DFT results

TiN (001)/ZrN (110) (rock salt structure) was studied in r2SCAN+rVV10, where its work of separation equals 2.08 J/m², its work of adhesion (at most twice the metal's surface energy) equals 2.08 J/m², its contact angle equals 80 degrees and its spacing equals 2.29 Å.